DFT (r2SCAN) run on La11Mn3C18 (space group R-3) finished: formation energy relative to the convex hull = 0.0 meV atom⁻¹, E_coh = 6.32 eV/atom, density = 5.93 g/cm³
r2SCAN+U run on VMnRbO₄ (space group P6₃, No. 173) finished: formation energy relative to the convex hull = 0.0 meV atom⁻¹, density = 3.42 g/cm³